| Crystal | Symmetry | Method | Result | lab value |
|---|---|---|---|---|
| NaCl-type indium monotelluride | - | DFT-r2SCAN | mass density 6.66 g/cm³; density of states at the Fermi energy 0.49 per eV per atom | InTe (I4/mcm): density 6.29 g/cm³ (298 K) |
| ScZr2Ni9 | R-3m | DFT-r2SCAN | mass density 8.24 g/cm³; formation energy with respect to competing phases 7 meV per atom; cohesion energy 5.19 eV per atom; density of states at the Fermi energy 0.58 per eV per atom | - |
| AuCuPt2S3 | Imma | r2SCAN+rVV10 | mass density 8.71 g/cm³; cohesion energy 4.48 eV per atom | - |
| Ag2CsSb | I4_1/amd | DFT-r2SCAN | mass density 5.00 g/cm³; formation energy with respect to competing phases 117 meV per atom; cohesion energy 2.43 eV per atom | - |
| As4Ho2MgZr | P4/mmm | DFT-r2SCAN | mass density 6.91 g/cm³; formation energy with respect to competing phases 75 meV per atom; density of states at the Fermi energy 0.16 per eV per atom | - |
| SrZn2 | P6/mmm | DFT-r2SCAN | mass density 4.84 g/cm³; formation energy with respect to competing phases -10 meV per atom; cohesion energy 1.83 eV per atom; density of states at the Fermi energy 0.70 per eV per atom | - |
| PbS | Cmcm | DFT-PBEsol | mass density 7.90 g/cm³ | PbS (rock salt, Fm-3m): density 7.6 g/cm³ (300 K) |
| Cs2F4O2Os | I4/mmm | r2SCAN+rVV10 | mass density 5.25 g/cm³; formation energy with respect to competing phases 21 meV per atom; cohesion energy 4.43 eV per atom | - |